Calculated properties

| crystal | symmetry | theory | result |
|---|---|---|---|
| La23AgAl72 | P-6m2 | PBEsol | unit cell volume 2063 Å³; number of formula units Z 1 |
| Sm3Sc3Pd2Au | P-62m | r2SCAN | cell volume (9 atoms) 216.0 Å³ |
| Rb2WBr5Cl | Fmm2 | r2SCAN+U+rVV10 | unit cell volume 1125 Å³; number of formula units Z 4; volume per atom 31.24 Å³ |
| Co5Ga3 | Cmmm | PET-OMat-S (machine-learned potential) | unit cell volume (Z = 2) 188.0 Å³; volume per atom 11.75 Å³ |
| NbMoF6 | Fm-3m | PBEsol | unit cell volume (32 atoms) 538.6 Å³ |
| Sr2Ir | Fm-3m | HSE06 | unit cell volume 380.0 Å³; number of atoms in the cell 12 |
| Bi2Sb4Te9 | C2/m | PBE+D3(BJ) | cell volume 965.8 Å³; number of atoms in the cell 30 |
| Rh2CuAl3 | P4/mmm | r2SCAN | volume of the unit cell 78.72 Å³; number of atoms in the cell 6 |
| PbV2O6 | Pmma | MACE-MPA-0 (machine-learned potential) | unit cell volume 224.2 Å³; number of formula units Z 2 |
| A15 V3Ir | - | PBEsol | unit cell volume 105.8 Å³; number of formula units Z 2 |
| ramsdellite titanium(IV) oxide | Pnma | PET-OMat-S (machine-learned potential) | unit cell volume (Z = 4) 141.4 Å³ |
| CrMnCoGa | F-43m | r2SCAN | conventional cell volume (16 atoms) 205.6 Å³ |